Calculated properties

With optB88-vdW, we obtain for the rubidium cadmium yttrium bromide RbCdYBr6 (P312, No. 149) (remark: doubtful: it relaxed to a cell whose proportions differ from the given one's by over 8%) a conventional cell volume (Z = 1) of 330.8 Å³.

With PET-OMat-S (machine-learned potential), we obtain for Ti2Ni2Pd (C2/m) a unit-cell volume of 137.4 Å³ and a number of formula units Z of 2.

With r2SCAN meta-GGA, we obtain for Sr2PdAgIn4 intermetallic (Amm2, No. 38) a unit cell volume of 407.4 Å³ and a number of atoms in the cell of 16.

With SevenNet-l3i5 (machine-learned potential), we obtain for RuNi3GeSi3 (R3, No. 146) a unit cell volume (hexagonal axes) of 296.6 Å³, a number of atoms in the cell of 24 and a volume per atom of 12.36 Å³.

Calculations on Mn6GeSi (P4/mmm) with r2SCAN meta-GGA yield a unit-cell volume of 99.44 Å³ and a number of atoms in the cell of 8.

With GFN1-xTB (tight binding), we obtain for B3AlP2As2 (R3m, No. 160) a unit cell volume (hexagonal axes, Z = 3) of 347.3 Å³ and a volume per atom of 14.47 Å³.

Calculations on CsI2Cl (R-3m, No. 166) with PET-OMat-S (machine-learned potential) yield a unit cell volume (hexagonal axes, 12 atoms) of 581.8 Å³.

With r2SCAN+rVV10, we obtain for the cesium magnesium iron sulfide CsMgFeS3 (C2/m, No. 12) a unit cell volume (Z = 4) of 650.9 Å³.